AgNCO (R3m) / DFT (PBE) / hole effective mass (harmonic mean over directions) 1.371 m_e
GaAlIn2O6 (R3) / DFT (PBEsol) / hole effective mass (harmonic mean over directions) 1.606 m_e / VRH shear modulus G 86.75 GPa / Hill Young's modulus E_H 224.1 GPa / second-order elastic constant C11 348.0 GPa / second-order elastic constant C12 157.1 GPa / second-order elastic constant C13 99.24 GPa
ScAl2N3 (I-4m2) / DFT-LDA (remark: doubtful) / hole effective mass (harmonic mean over directions) 1.718 m_e
rocksalt CsH (Fm-3m) / r2SCAN+D3(BJ) / hole effective mass (harmonic mean over directions) 0.727 m_e
GaP, shear strain of +1.5% between the [110] and [001] directions / PBE+D3(BJ) / hole effective mass (harmonic mean over directions) 0.226 m_e / elastic strain energy 0.893 meV/atom / shear stress component 1.022 GPa; vs observed: unstrained GaP (F-43m): hole mass = 0.5 m_e (mean value)
tetragonal BaTiO3 (P4mm) / PBE+SOC (remark: doubtful) / hole effective mass (harmonic mean over directions) 1.127 m_e
Y6ScGaN8 (C2/m) / DFT (PBEsol) (remark: doubtful: the gap is so narrow that the bands may be inverted) / hole effective mass (harmonic mean over directions) 0.413 m_e
marcasite FeS2, at p = 15 GPa / DFT (PBEsol) / hole effective mass (harmonic mean over directions) 0.610 m_e
NaLi3O2 (Pn-3m) / DFT (PBE) (remark: doubtful) / hole effective mass (harmonic mean over directions) 1.538 m_e
ordered Mg0.5Zn0.5O (P-4m2), (100) in-plane biaxial strain of +1.6% / PW91 / hole effective mass (harmonic mean over directions) 0.766 m_e / elastic strain energy 3.931 meV/atom / mean biaxial stress (tension positive) 3.069 GPa
rutile SnO2 (P42/mnm), +3% biaxial strain in the (001) plane / DFT (PBEsol) / hole effective mass (harmonic mean over directions) 1.465 m_e / elastic strain energy 17.90 meV/atom / mean biaxial stress (tension positive) 7.694 GPa
YAlNAs (P3m1) / PW91 / hole effective mass (harmonic mean over directions) 0.310 m_e
cubic BaSnO3 / PW91 (remark: doubtful) / hole effective mass (harmonic mean over directions) 1.003 m_e
K2NaRhF6 (Fm-3m) / SCAN / hole effective mass (harmonic mean over directions) 6.223 m_e
InAlP2 (P3m1), -0.8% biaxial strain in the (0001) plane / GLLB-SC / hole effective mass (harmonic mean over directions) 0.361 m_e
LiAlGeO4 (I-4) / DFT (PBEsol) (remark: doubtful) / hole effective mass (harmonic mean over directions) 4.763 m_e
CsBr (Fm-3m), on the lattice of CsI / r2SCAN meta-GGA (remark: doubtful) / hole effective mass (harmonic mean over directions) 2.034 m_e
Mg4InNbO8 (I-4) / DFT-LDA / hole effective mass (harmonic mean over directions) 3.587 m_e
PbGe2SiO8 (C2), +0.5% [100] uniaxial strain / DFT (PBE) (remark: doubtful) / hole effective mass (harmonic mean over directions) 4.427 m_e
GeO2 (Cc), (001) in-plane biaxial strain of +1.5% / DFT-LDA (remark: doubtful) / hole effective mass (harmonic mean over directions) 5.125 m_e
AlB2P2As (I-4m2) / PW91 / hole effective mass (harmonic mean over directions) 0.287 m_e
ZnGeO2 (P4mm), on the lattice of SnGeO2 / rev-vdW-DF2 (remark: doubtful) / hole effective mass (harmonic mean over directions) 0.959 m_e
NaKMnF4 (I4mm) / DFT (PBEsol) / hole effective mass (harmonic mean over directions) 1.154 m_e / largest atomic spin magnetic moment 4.439 μ_B
Na3BS3 (C2/c) / LDA+SOC / hole effective mass (harmonic mean over directions) 1.780 m_e